DFT results

Within PET-MAD-S 1.6 (machine-learned potential), Mg$_2$LaAgF$_8$ in I4/mmm, No. 139 (remark: without LO-TO splitting) is found to have a highest zone-center phonon frequency of 468 cm⁻¹.
Within DFT (r2SCAN), CaTi$_4$O$_9$ in P4/n, No. 85 is found to have a bulk over shear modulus of 0.91, a longitudinal sound speed of 5.27 km/s, a transverse sound speed of 3.52 km/s, a mean sound speed of 3.85 km/s, a Debye temperature of 498 K and a minimum lattice thermal conductivity of 1.3 W/(m K).
LiPdCl4 in P-1 was studied in r2SCAN+rVV10, where its electron mass within layers equals 2.3 m_e, its electron density of states mass equals 5.8 m_e, its effective density of conduction states at 300 K equals 3.5e+20 per cm³, its distance to the next conduction band of its spin equals 0.00 eV, its hole mass equals 9.8 m_e and its hole mass within layers equals 7.8 m_e.
Pb$_4$LaSb$_3$O$_{13}$ in R3m, No. 160 was studied in hybrid DFT (HSE06), where its theoretical least direct gap equals 2.78 eV, its theoretical band gap with spin-orbit coupling equals 2.43 eV and its theoretical least direct gap with spin-orbit coupling equals 2.66 eV.
CsAcF$_4$ in P4/mmm, No. 123 was studied in DFT (r2SCAN), where its elastic constant (C11) equals 102 GPa, its elastic constant (C12) equals 31.0 GPa, its elastic constant (C13) equals 29.1 GPa, its elastic constant (C33) equals 79.0 GPa, its elastic constant (C44) equals 18.5 GPa and its elastic constant (C66) equals 20.0 GPa.
Ti2Ni2GeSb in I-42d (at 300 K) was studied in DFT (r2SCAN), where its frequency below which heat is carried in 100 nm grains (50%) equals 89 cm-1 and its frequency below which heat is carried in 100 nm grains (90%) equals 192 cm-1.
Within r2SCAN+rVV10, monolayer InSe on a Rh(111) electrode is found to have a unrelaxed work of separation of 1.203 J/m², a spacing of 2.259 Å, a work function of the contact of 5.244 eV and a change of vacuum level on adding the sheet of -0.623 eV.
A dilute Si impurity in MoRu$_7$ in P$\bar{6}$m2, No. 187 was studied in DFT (r2SCAN) (remark: it replaces Ru), where its heat of solution at saturation equals 0.70 eV and its change of volume equals -0.9 Å³ per solute atom.
Within DFT (r2SCAN), the B-B pair (B$_\text{Si}$–B$_\text{C}$) in 4H-SiC is found to have a transition level above valence band (0/-1) of 0.98 eV and a transition level above valence band (-1/-2) of 1.41 eV.
Within r2SCAN+rVV10, SbF5 in C2/c is found to have a theoretical least direct gap of 4.92 eV and a theoretical band gap with spin-orbit coupling of 4.79 eV.
A Ti-on-Cu antisite (Ti$_\text{Cu}$) in Cu$_2$TiTe$_3$ in C2/m, No. 12 (Wyckoff position 4i (0.05, 0, 0.15), at the chemical potential limit that most favours the defect) was studied in r2SCAN with HSE06 band edges (remark: further charges may be stable), where its formation energy with Fermi level at valence band top (charge +1) equals 0.74 eV and its formation energy with Fermi level at valence band top (charge 0) equals 1.03 eV.
Within DFT (r2SCAN), La$_3$Ir$_2$ in R$\bar{3}$, No. 148 is found to have a mean Bader charge (La) of 1.24 e and a mean Bader charge (Ir) of -1.85 e.
Within r2SCAN+U and HSE06, tetragonal BiCoO$_3$ in P4mm, No. 99 is found to have a largest longitudinal e of 3.90 C/m², a largest longitudinal d of 78.6 pC/N, a largest shear d of 194 pC/N, a size of hydrostatic d of 19.3 pC/N, a largest longitudinal g of 126 mV m/N and a largest thickness coupling k2 of 32.4 %.
Within r2SCAN+rVV10 with HSE06 band edges, Si incorporated on the Al sublattice (Si$_\text{Al}$) in CuAu-ordered InAlAs$_2$ (growth conditions giving the lowest defect formation energy) is found to have a formation energy with Fermi level in mid gap of 0.41 eV.
Within DFT (r2SCAN), LaMgPtAl in Amm2, No. 38 is found to have a mean Bader charge (La) of 1.32 e, a mean Bader charge (Mg) of 1.37 e, a mean Bader charge (Pt) of -3.35 e and a mean Bader charge (Al) of 0.66 e.
C$_5$H$_9$LuN$_2$O$_8$ in C222$_1$, No. 20 was studied in r2SCAN+rVV10, where its mean Bader charge (N) equals -1.35 e, its mean Bader charge (H) equals 0.28 e, its mean Bader charge (Lu) equals 2.34 e, its mean Bader charge (C) equals 1.64 e and its mean Bader charge (O) equals -1.29 e.